| Crystal | Symmetry | System | Theory | Result |
|---|---|---|---|---|
| Ta$_{5}$N$_{6}$ | P6$_{3}$/mcm | - | r²SCAN | ρλ figure of merit along the worst transport axis 21.6 ×10⁻¹⁶ Ω m² |
| GaAlNAs | P2221 | -2% biaxial strain in the (010) plane | r²SCAN | total energy per atom referenced to zero strain 6.596 meV per atom; average in-plane normal stress (+ tensile, − compressive) -3.307 GPa |
| LiBaScBr$_{6}$ | P$\bar{3}$1c | - | r2SCAN+rVV10 | V/N 31.9 Å^3/atom |
| 1T-SnSe2 | P-3m1 | - | r2SCAN+rVV10 | specific heat c at T = 300 K 0.261 J/(g K) |
| B2 PdIn | - | - | r²SCAN | scattering efficiency per unit path length and solid angle of the strongest Raman peak 0 ×10⁻⁹ per cm per sr; summed Raman efficiency ΣS_i (all peaks) 0 ×10⁻⁹ per cm per sr |
| Ba$_{2}$ZnCdSn$_{2}$ | C2/m | - | HSE | electronic density of states near the Fermi level (within about 0.4 eV) 0.222 states/eV per atom |
| inverse spinel Mg$_{2}$TiO$_{4}$ | Imma | (001) biaxial strain, ε = -1.5% | rigid-ion Morse (force field) | total energy per atom referenced to zero strain 3.149 meV per atom; average in-plane normal stress (+ tensile, − compressive) -3.121 GPa |
| VRuIrGa | F$\bar{4}$3m | - | r²SCAN | V 3d electron count per atom (filled states) 3.7; mean energy of the filled vanadium 3d states measured from the Fermi level -2.70 eV; Ru 4d electron count per atom (filled states) 7.4; mean energy of the filled ruthenium 4d states measured from the Fermi level -3.15 eV; Ir 5d electron count per atom (filled states) 8.0; mean energy of the filled iridium 5d states measured from the Fermi level -3.99 eV |